Calculated properties

| compound | space group | method | result |
|---|---|---|---|
| orthorhombic LaPt | Cmcm, orthorhombic | r2SCAN | unit cell volume (8 atoms) 202.4 Å³ |
| CsCl-type InLa | - | r2SCAN | unit cell volume (2 atoms) 62.03 Å³ |
| monoclinic CuCoV$_{2}$O$_{7}$ | C2, monoclinic | PBE+U | unit cell volume (Z = 4) 613.8 Å³ |
| Cs8Na4La4H8OF14 | Pmm2 | r2SCAN0 | unit cell volume 811.2 Å³; number of atoms in the cell 39 |
| monoclinic MoVW$_{2}$Se$_{8}$ | P2, monoclinic | r2SCAN+rVV10 | unit cell volume 256.6 Å³; number of atoms in the cell 12; volume per atom 21.39 Å³ |
| orthorhombic Re$_{3}$Pt$_{5}$ | Cmmm, orthorhombic | PBEsol | unit cell volume (Z = 2) 235.7 Å³; volume per atom 14.73 Å³ |
| BaYb2I6 | P-31m | r2SCAN+rVV10 | unit cell volume 399.5 Å³; number of atoms in the cell 9 |
| Cd3Ga2 | P-3m1 | AM05 | unit cell volume 107.3 Å³; number of atoms in the cell 5 |
| orthorhombic TiRuSi | Pnma, orthorhombic | PBE | unit cell volume (12 atoms) 174.9 Å³ |
| 1T-TiTe$_{2}$ | - | LDA | unit cell volume (Z = 1) 76.16 Å³; volume per atom 25.39 Å³ |
| orthorhombic Ag$_{2}$MgTe$_{2}$ | Fdd2, orthorhombic | r2SCAN+rVV10 | unit cell volume 1100 Å³; number of formula units Z 8 |
| Cu3Ni(OH)6Br2 | R-3m | r2SCAN+U | unit cell volume (hexagonal axes, 54 atoms) 591.8 Å³ |
| trigonal Al$_{3}$PAs$_{2}$ | P3m1, trigonal | PBEsol | unit cell volume 264.2 Å³; number of atoms in the cell 12 |
| cubic K$_{2}$CuBiBr$_{6}$ | Fm$\bar{3}$m, cubic | PBE | unit cell volume 1348 Å³; number of formula units Z 4 |
| tetragonal Ni$_{6}$GaAs | P4/mmm, tetragonal | r2SCAN | unit cell volume (8 atoms) 88.64 Å³ |
| tetragonal AuPd$_{2}$Zn | I4/mmm, tetragonal | TM | unit cell volume (8 atoms) 119.9 Å³ |